Simulation summary

[DFT-HSE06] Ga2TeS2 (I41md): theoretical least direct gap = 3.12 eV
[SCAN] ordered Cs0.5K1.5S (Ibam) (remark: doubtful: it includes the strain energy of another functional's geometry): formation energy = -1.2 eV per atom
[DFT-r2SCAN] LaCr3 (I4/mmm): net magnetic moment = 0.0 μB per atom
[r2SCAN+U] Tl2CdMoF6 (Fm-3m): sizes of spin moments (with spin-orbit coupling, Mo) = 1.79 μB, net spin moment (with spin-orbit coupling) = 3.32 μB per formula unit